Calculated properties

SevenNet-l3i5 (machine-learned potential) gives La$_{3}$ZnN [R$\bar{3}$c] a unit cell volume (hexagonal axes) of 781.8 Å³ and a number of formula units Z of 6.

MACE-MPA-0 (machine-learned potential) predicts that LaYC$_{4}$ [Cmmm] has a cell volume V (12 atoms) of 188.7 Å³.

LDA gives Pt$_{3}$Ti$_{2}$NiAl$_{9}$ [R3] a volume of the conventional unit cell (hexagonal axes) of 723.5 Å³ and a number of atoms in the cell of 45.

r²SCAN+rVV10 gives CsHf$_{8}$Zn$_{2}$Bi$_{4}$ [P4/mmm] a cell volume of 395.6 Å³ and a number of formula units Z of 1.

r2SCAN predicts that AuBr [P42/ncm] has a cell volume (Z = 4) of 234.4 Å³.

PET-OMat-S+D3(BJ) (machine-learned potential) predicts that Zr$_{3}$SSe$_{5}$ [P3m1] has a conventional cell volume (Z = 1) of 215.5 Å³.

r2SCAN gives NiCuH$_{2}$ [R$\bar{3}$m] a cell volume (hexagonal axes, Z = 3) of 79.92 Å³ and a volume per atom of 6.660 Å³.

r2SCAN gives Rb$_{3}$ScV$_{2}$O$_{8}$ [P$\bar{3}$m1] a unit cell volume (Z = 1) of 230.0 Å³.

r2SCAN predicts that Ca2GdOsO6 [C2/m] has a unit-cell volume (Z = 2) of 265.6 Å³.

MACE-MPA-0 (machine-learned potential) predicts that Zn$_{2}$SSe [R3m] has a conventional cell volume (hexagonal axes, 12 atoms) of 263.4 Å³.

r²SCAN+U gives LiMg2Mn3O8 [Cm] a cell volume V (Z = 2) of 285.9 Å³.

MACE-MPA-0 (machine-learned potential) gives NiIr$_{2}$Si$_{2}$ [P$\bar{3}$m1] a unit cell volume (Z = 1) of 68.63 Å³.

r2SCAN predicts that Li$_{3}$MnN$_{2}$ [Pn$\bar{3}$m] has a volume of the conventional unit cell of 108.4 Å³ and a number of formula units Z of 2.

PBEsol gives Nb3RuPtB4 [Pmmn] a conventional cell volume of 201.6 Å³ and a number of atoms in the cell of 18.

r2SCAN gives Cd$_{2}$ZnSeTeS [Cc] a volume of the unit cell of 655.6 Å³ and a number of atoms in the cell of 24.

EAM (force field) gives Ti$_{4}$Co$_{16}$CuNi$_{3}$ [P$\bar{4}$3m] a volume of the conventional unit cell (Z = 1) of 299.9 Å³ and a volume per atom of 12.50 Å³.